Ni8BP2 in C2/m was studied in r²SCAN, where its unit cell volume equals 222.2 Å³ and its number of atoms in the cell equals 22.

PtCdH6 in R-3 was studied in WC, where its cell volume (hexagonal axes) equals 210.1 Å³ and its number of atoms in the cell equals 24.

LiRuGa2 in Fm-3m was studied in r²SCAN, where its volume of the unit cell (Z = 4) equals 216.5 Å³.

Within r²SCAN, Ti2PbBaO6 in P4/mmm is found to have a unit cell volume (10 atoms) of 124.5 Å³ and a volume per atom of 12.45 Å³.